Calculated properties

Formula	Space group	Theory	Remark	Excess enthalpy over a mechanical mixture of Fm-3m Fr2MnCl6 and Fm-3m Fr2MnI6 [meV atom⁻¹]
Fr2MnI2Cl4	I4/mmm	HSE06 hybrid DFT	doubtful: the cell and its end members may not have kept one structure	-32.30